ZnBeSi2P4 in I-42m, no. 121 | r2SCAN | computed bandgap: 1.1 eV
ordered CdSiP0.5Sb0.5As in C2, no. 5 | HSE06 | computed bandgap: 1.3 eV
Al4CN2O in I-42m, no. 121, at 9 gigapascals | TM | computed bandgap: 2.0 eV
LiO2Br in P4_2/ncm, no. 138, ε_biax = +2.4% in the (001) plane | LDA (remark: doubtful: it relaxed to a cell whose proportions differ from the given one's by over 8%) | computed bandgap: 1.3 eV
TiFe2Ga intermetallic in P4/mmm, no. 123 | r2SCAN (remark: doubtful: it relaxed to a cell whose proportions differ from the given one's by over 8%) | computed bandgap: 0.0 eV
silver copper indium fluoride (AgCu2InF8) in I-4, no. 82 | HSE06 | computed bandgap: 2.6 eV
neodymium tantalum oxide (NdTa3O9) in P2_1/m, no. 11 | r2SCAN (remark: 4f levels left out) | computed bandgap: 3.8 eV
Li2B4O7 in I41cd | r2SCANh | computed bandgap: 7.5 eV [experiment: optical gap = 7.3 eV (absorption edge)]
InP0.111As0.889 in F-43m, random alloy | HSE06 | computed bandgap: 0.5 eV
SrSiTeO6 in P-6c2, on the lattice of BaSiTeO6 | DD-r2SCANH | computed bandgap: 6.9 eV
K4AtBr3 in Cmmm, no. 65 | HSE06 | computed bandgap: 4.4 eV
hcp Ca in P6_3/mmc, no. 194 | LDA | computed bandgap: 0.0 eV [experiment: Ca (phase not stated): band gap = 0 eV (metallic, no gap)]